First-principles data

compound & symmetry & functional & result \\
\hline
tantalum niobium nitride (Ta$_{2}$NbN$_{3}$) & P$\bar{6}$2c & DFT (LDA) & volume of the unit cell 133.0 Å³; number of atoms in the cell 12 \\
Co2GeTa4Se12 & C2/m & r²SCAN+rVV10 & unit cell volume (Z = 2) 831.4 Å³ \\
cadmium mercury zinc telluride (CdHg$_{3}$ZnTe$_{5}$) & R3m & AM05 & unit-cell volume (hexagonal axes) 1008 Å³; number of atoms in the cell 30 \\
Sn2Pt3S2Se8 & P-3m1 & PBE+D3(BJ) & volume of the conventional unit cell 322.5 Å³; number of formula units Z 1 \\
tetragonal K2SnCl6 & P4/mnc & DFT-r2SCAN & volume of the unit cell 501.8 Å³; number of atoms in the cell 18 \\
Sc$_{2}$SeS & R3m & HISS & unit cell volume (hexagonal axes, 12 atoms) 224.7 Å³ \\
Zr$_{4}$HfRu intermetallic & P4/mmm & DFT-PBEsol & unit cell volume (Z = 1) 121.7 Å³ \\
AgGaTe2 & C2 & BEEF-vdW & unit cell volume (8 atoms) 261.0 Å³; volume per atom 32.63 Å³ \\
half-Heusler LiCdAs & F$\bar{4}$3m & r²SCAN+rVV10 & unit cell volume (Z = 4) 244.1 Å³; volume per atom 20.34 Å³ \\
CoSb2O4 & P42/mbc & PBE+U & unit cell volume 448.6 Å³; number of atoms in the cell 28 \\
Ti$_{3}$B$_{4}$N & R$\bar{3}$m & DFT-PBE & unit-cell volume (hexagonal axes, 24 atoms) 212.2 Å³; volume per atom 8.840 Å³ \\
Ag$_{2}$S$_{2}$O$_{5}$ & P2$_{1}$/m & r²SCAN+rVV10 & unit cell volume (Z = 2) 256.5 Å³; volume per atom 14.25 Å³ \\